Simulation summary

Formula & Space group & Theory & Result \\
\hline
Ba$_{2}$CaB$_{6}$O$_{12}$ & R$\bar{3}$c, rhombohedral & DFT (r2SCAN) & m$_{e}$* in the ab plane 0.70 m_e; electron effective mass along the c axis 0.41 m_e \\
Cs3Ag2Br2Cl3 & I4/mmm & r²SCAN+rVV10 & m$_{e}$* in the ab plane 0.29 m_e; electron effective mass along the c axis 0.62 m_e \\
BaSrMgAsP & Cmc2$_{1}$, orthorhombic & r²SCAN+rVV10 & m$_{e}$* along a 0.19 m_e; electron effective mass along the c axis 0.71 m_e; conduction-band effective mass along b 0.88 m_e \\
CoGeSe & P2$_{1}$, monoclinic & DFT (r2SCAN) & effective mass of electrons at an angle of 7° to [10$\bar{1}$] 1.0 m_e; effective mass of electrons at an angle of 6° to [101] 1.6 m_e; conduction-band effective mass along b 4.8 m_e \\
Sc2CrTeO8 & Cmmm & DFT (r2SCAN) & m$_{e}$* along a 1.5 m_e; conduction-band effective mass along b 6.7 m_e \\
LaAgP4O12 & P21/c & DFT (r2SCAN) & electron effective mass in a direction tilted 2 degrees from the a axis 0.61 m_e; conduction-band effective mass along b 0.67 m_e; effective electron mass at 2° to the ab-plane normal 0.69 m_e \\
TlMnSnBr$_{6}$ & P312, trigonal & r²SCAN+U+rVV10 & m$_{e}$* in the ab plane 11 m_e; electron effective mass along the c axis 16 m_e \\
C8HF7N2 & P32 & r²SCAN+rVV10 & electron effective mass along the c axis 4.0 m_e \\
C$_{15}$H$_{14}$N$_{4}$O$_{4}$ & P$\bar{1}$, triclinic & r²SCAN+rVV10 & electron effective mass in a direction tilted 12 degrees from the a axis 3.7 m_e; electron effective mass at 14° from the normal to the ac plane 20 m_e \\
C$_{15}$H$_{10}$ClN$_{3}$O$_{5}$ & P$\bar{1}$, triclinic & r²SCAN+rVV10 & m$_{e}$* along a 2.9 m_e; effective mass of electrons at an angle of 10° to [01$\bar{1}$] 43 m_e \\
C14H8AgN5 & C2/c & r²SCAN+rVV10 & effective mass of electrons at an angle of 9° to [101] 0.70 m_e; effective mass of electrons at an angle of 10° to [10$\bar{1}$] 8.4 m_e; conduction-band effective mass along b 43 m_e \\
K$_{3}$Al$_{2}$As$_{3}$ & P2$_{1}$/m, monoclinic & r²SCAN+rVV10 & conduction-band effective mass along b 0.27 m_e; electron effective mass perpendicular to the ab plane 0.34 m_e; m$_{e}$* along a 0.76 m_e \\
La2NiRuO6 & R-3 & r²SCAN+U & m$_{e}$* in the ab plane 2.1 m_e; electron effective mass along the c axis 1.8 m_e \\
SrEuH$_{2}$Cl$_{2}$ & P4mm, tetragonal & DFT (r2SCAN) & m$_{e}$* in the ab plane 0.52 m_e; electron effective mass along the c axis 0.94 m_e \\
P$_{4}$O$_{7}$S & P$\bar{1}$, triclinic & r²SCAN+rVV10 & electron effective mass m$_{e}$* at 12° from c 0.95 m_e; m$_{e}$* at 11° from the (100) plane normal 2.2 m_e; electron effective mass m$_{e}$* (9° off the b-axis) 5.2 m_e \\
C$_{13}$H$_{28}$N$_{2}$O$_{13}$ & P1, triclinic & r²SCAN+rVV10 & effective mass of electrons at an angle of 12° to [10$\bar{1}$] 1.6 m_e; electron effective mass in a direction tilted 29 degrees from the a axis 2.0 m_e; electron effective mass m$_{e}$* (5° off the b-axis) 5.9 m_e \\
C$_{11}$H$_{8}$F$_{7}$N$_{2}$O$_{3}$PS & Pc, monoclinic & r²SCAN+rVV10 & electron effective mass along the c axis 14 m_e; conduction-band effective mass along b 27 m_e \\
K$_{2}$PuTiTe$_{4}$ & P2/m, monoclinic & r²SCAN+rVV10 & conduction-band effective mass along b 3.2 m_e; m$_{e}$* along a 3.6 m_e \\
RbTi$_{3}$NbO$_{9}$ & Pmn2$_{1}$, orthorhombic & DFT (r2SCAN) & m$_{e}$* along a 0.94 m_e; conduction-band effective mass along b 2.6 m_e; electron effective mass along the c axis 22 m_e \\
LiAl(PO$_{4}$)(OH) & P$\bar{1}$, triclinic & DFT (r2SCAN) & effective mass of electrons at an angle of 19° to [110] 0.50 m_e; effective mass of electrons at an angle of 26° to [1$\bar{1}$$\bar{1}$] 0.52 m_e; effective mass of electrons at an angle of 17° to [101] 0.55 m_e \\
NiCo$_{3}$Cr$_{8}$S$_{16}$ & R3m, rhombohedral & DFT (r2SCAN) & m$_{e}$* in the ab plane 5.9 m_e \\
Nd$_{3}$NbO$_{7}$ & Pnma, orthorhombic & DFT (r2SCAN) & m$_{e}$* along a 1.0 m_e; conduction-band effective mass along b 10 m_e; electron effective mass along the c axis 23 m_e \\
RbAgGa$_{2}$Br$_{8}$ & P$\bar{3}$, trigonal & r²SCAN+rVV10 & m$_{e}$* in the ab plane 0.37 m_e; electron effective mass along the c axis 0.38 m_e \\
PrCdSbO & P4/nmm, tetragonal & DFT (r2SCAN) & m$_{e}$* in the ab plane 1.1 m_e; electron effective mass along the c axis 1.4 m_e \\
Rb$_{3}$Ti$_{3}$P$_{7}$S$_{25}$ & P6$_{3}$, hexagonal & r²SCAN+rVV10 & m$_{e}$* in the ab plane 18 m_e; electron effective mass along the c axis 2.5 m_e \\
MnSnO$_{4}$ & I4$_{1}$md, tetragonal & r²SCAN+U & m$_{e}$* in the ab plane 0.73 m_e; electron effective mass along the c axis 8.4 m_e \\
Ti$_{3}$SeCl$_{7}$ & P3, trigonal & r²SCAN+U+rVV10 & m$_{e}$* in the ab plane 11 m_e \\
rossite (CaV$_{2}$O$_{6}$·4H$_{2}$O) & - & DFT (r2SCAN) & electron effective mass in a direction tilted 5 degrees from the a axis 3.2 m_e; effective electron mass at 7° to the ab-plane normal 40 m_e \\
Cs$_{3}$Mg$_{2}$HgCl$_{9}$ & P$\bar{3}$m1, trigonal & r²SCAN+rVV10 & m$_{e}$* in the ab plane 0.38 m_e; electron effective mass along the c axis 0.51 m_e \\
LiMgPSe$_{4}$ & I$\bar{4}$, tetragonal & r²SCAN+rVV10 & m$_{e}$* in the ab plane 0.96 m_e; electron effective mass along the c axis 0.65 m_e \\
NaLiAc$_{2}$Te$_{4}$ & P2/m, monoclinic & r²SCAN+rVV10 & effective mass of electrons at an angle of 10° to [10$\bar{1}$] 0.42 m_e; conduction-band effective mass along b 0.46 m_e; effective mass of electrons at an angle of 13° to [101] 0.49 m_e \\
Cs2USe3 & C2/m & r²SCAN+rVV10 & effective electron mass m*$_{e}$ (⊥ to that direction) 7.0 m_e \\